Simulation summary

Formula & Space group & expt. & Functional & Result \\
\hline
orthorhombic calcium zirconate & - & density 4.621 g/cm³ (perovskite type, X-ray cell volume) & hybrid DFT (HSE06) & calculated direct gap E$_g$^dir 5.68 eV; crystal density 4.64 g/cm3; formation energy ΔE$_{cp}$ relative to the most competing phases -20 meV/atom \\
AgRuF$_5$ & C2/c & - & hybrid DFT (HSE06) & calculated direct gap E$_g$^dir 2.31 eV \\
Sr$_3$CrSn$_2$O$_9$ & C2/m & - & hybrid DFT (HSE06) & calculated direct gap E$_g$^dir 2.41 eV; bandgap calculated with spin–orbit coupling (SOC) 2.38 eV \\
Fr$_8$Sb$_2$Te & Immm & - & r2SCAN+rVV10 & calculated direct gap E$_g$^dir 0.56 eV; bandgap calculated with spin–orbit coupling (SOC) 0.34 eV; calculated minimum vertical band gap in the presence of SOC 0.48 eV \\
C$_{12}$H$_{19}$N$_3$O$_5$ & C2 & - & r2SCAN+rVV10 & calculated direct gap E$_g$^dir 3.95 eV \\
Cs2Zn3O4 & Ibam & - & DFT (r2SCAN) & calculated direct gap E$_g$^dir 2.67 eV \\
GaAlAsP & R3m & - & hybrid DFT (HSE06) & calculated direct gap E$_g$^dir 2.10 eV; bandgap calculated with spin–orbit coupling (SOC) 2.02 eV \\
TlAc$_2$OsO$_8$ & P$\bar{1}$ & - & hybrid DFT (HSE06) & calculated direct gap E$_g$^dir 1.52 eV \\